When orthorhombic Rb<sub>2</sub>PdF<sub>3</sub>Br in Amm2, no. 38 is calculated with GAM, the unit cell volume (Z = 2) is 333.2 Å³. When trigonal TaCrN<sub>2</sub> in P3m1, no. 156 is calculated with MACE-MPA-0 (machine-learned potential), the unit cell volume (Z = 1) is 44.06 Å³. We ran r2SCAN+rVV10 on NbSCl in R3m and found that its unit cell volume (hexagonal axes, Z = 3) is 174.6 Å³ and its volume per atom is 19.40 Å³. We ran r2SCAN meta-GGA on hexagonal LaSc<sub>2</sub>Zn<sub>6</sub> in P6/mmm, no. 191 and found that its unit cell volume is 169.9 Å³ and its number of atoms in the cell is 9. When rhombohedral TaW in R-3m, no. 166 is calculated with DFT (PBE), the unit cell volume (hexagonal axes, 6 atoms) is 105.5 Å³. When tetragonal LaZn<sub>4</sub>Si<sub>3</sub> in P4/mmm, no. 123 is calculated with optB88-vdW, the unit cell volume (8 atoms) is 146.4 Å³ and the volume per atom is 18.30 Å³. We ran r2SCAN meta-GGA on rhombohedral manganese hexafluorozirconate in R-3, no. 148 and found that its unit cell volume (hexagonal axes) is 416.0 Å³ and its number of atoms in the cell is 24. When orthorhombic GeSnO<sub>4</sub> in Cmmm, no. 65 is calculated with DFT (PBE), the unit cell volume is 135.2 Å³ and the number of formula units Z is 2. When Li8Tc in R-3 is calculated with r2SCAN meta-GGA, the unit cell volume (hexagonal axes) is 489.5 Å³ and the number of atoms in the cell is 27. When CsCl-type ruthenium aluminide is calculated with r2SCAN meta-GGA, the unit cell volume (Z = 1) is 26.54 Å³ and the volume per atom is 13.27 Å³. When antifluorite rubidium telluride in Fm-3m, no. 225 is calculated with PET-MAD-S 1.6 (machine-learned potential), the unit cell volume (12 atoms) is 618.6 Å³. We ran PET-OMAD-S+D3(BJ) (machine-learned potential) on In4TeSeS2 in Cm and found that its unit cell volume is 440.9 Å³, its number of formula units Z is 2 and its volume per atom is 27.56 Å³. We ran optB88-vdW on orthorhombic Cs<sub>2</sub>AgVS<sub>4</sub> in Fddd, no. 70 and found that its unit cell volume is 1955 Å³, its number of formula units Z is 8 and its volume per atom is 30.54 Å³. When hexagonal Mg<sub>2</sub>STe in P-6m2, no. 187 is calculated with PET-OMAD-S (machine-learned potential), the unit cell volume is 86.34 Å³, the number of formula units Z is 1 and the volume per atom is 21.58 Å³. When LiCdAuSn in F-43m is calculated with r2SCAN+D3(BJ), the unit cell volume (Z = 4) is 299.8 Å³. When monoclinic Ag<sub>3</sub>In<sub>2</sub>GaO<sub>6</sub> in C2/m, no. 12 is calculated with DFT-LDA, the unit cell volume (24 atoms) is 319.3 Å³. When Hf3Sn in P63/mmc is calculated with SevenNet-l3i5 (machine-learned potential), the unit cell volume (Z = 2) is 173.9 Å³ and the volume per atom is 21.73 Å³. We ran DFT (PBE) on WN in P63/mmc and found that its unit cell volume (4 atoms) is 40.67 Å³. We ran SevenNet-l3i5 (machine-learned potential) on tetragonal Cr<sub>4</sub>MnFeB<sub>4</sub> in P4/m, no. 83 and found that its unit cell volume (Z = 1) is 89.30 Å³. When monoclinic NaAgSiS<sub>3</sub> in Cc, no. 9 is calculated with revTPSS, the unit cell volume is 548.9 Å³, the number of atoms in the cell is 24 and the volume per atom is 22.87 Å³. When orthorhombic MnSn<sub>2</sub>TaO<sub>8</sub> in Cmm2, no. 35 is calculated with MACE-MPA-0 (machine-learned potential), the unit cell volume is 293.0 Å³ and the number of atoms in the cell is 24. We ran rev-vdW-DF2 on Si5C4Ge in R3m and found that its unit cell volume (hexagonal axes) is 372.8 Å³ and its number of formula units Z is 3. When cubic Ba<sub>2</sub>TiSnO<sub>6</sub> in Fm-3m, no. 225 is calculated with WC, the unit cell volume (40 atoms) is 538.3 Å³. When cubic NaAc<sub>2</sub>OsSe<sub>6</sub> in Fm-3m, no. 225 is calculated with DFT (PBEsol), the unit cell volume (Z = 4) is 986.2 Å³.